MgRuIrSb (P4/nmm, No. 129) was studied in r2SCAN, where its cell volume equals 124.2 Å³ and its number of formula units Z equals 2.
Within PET-OMat-S (machine-learned potential), HfSiGe₂ (P4̄m2, No. 115) is found to have a cell volume of 100.2 Å³ and a number of atoms in the cell of 4.
Within rVV10, Sn3HfSSe7 (Cm) is found to have a cell volume (Z = 2) of 637.5 Å³.
GeSi₂C₂Sn (Imm2, No. 44) was studied in PBEsol, where its cell volume equals 177.0 Å³, its number of formula units Z equals 2 and its volume per atom equals 14.75 Å³.
Within PBE, PtAs₂ (Pa3̄, No. 205) is found to have a cell volume of 222.5 Å³ and a number of atoms in the cell of 12.
Within r2SCAN, SrW₂O₇ (P2₁/c, No. 14) is found to have a cell volume (Z = 4) of 514.4 Å³ and a volume per atom of 12.86 Å³.
Sb₄S₃Te₃ (Cm, No. 8) was studied in r2SCAN+rVV10, where its cell volume equals 579.6 Å³ and its number of formula units Z equals 2.
Within r2SCAN+rVV10, rock-salt MgS (Fm3̄m, No. 225) is found to have a cell volume (8 atoms) of 139.8 Å³ and a volume per atom of 17.48 Å³.
Ag₄I₃Br (Pm3̄m, No. 221) was studied in GFN1-xTB (tight binding), where its cell volume equals 224.1 Å³, its number of formula units Z equals 1 and its volume per atom equals 28.01 Å³.
double perovskite Ca₂TiSiO₆ was studied in r2SCAN+D3(BJ), where its cell volume (Z = 4) equals 403.4 Å³ and its volume per atom equals 10.09 Å³.
MgSiO₃ (R32, No. 155) was studied in r2SCAN, where its cell volume (hexagonal axes) equals 258.8 Å³, its number of formula units Z equals 6 and its volume per atom equals 8.628 Å³.
Ta₂SnSe₄ (Imm2, No. 44) was studied in SOGGA, where its cell volume (14 atoms) equals 314.4 Å³ and its volume per atom equals 22.46 Å³.